DFT results

## MgHfO3 in P4mm
SevenNet-0 (machine-learned potential) results
conventional cell volume (5 atoms): 69.96 Å³

## LaV3O9 in P21/m
PBE+U results
volume of the conventional unit cell: 362.4 Å³
number of atoms in the cell: 26
volume per atom: 13.94 Å³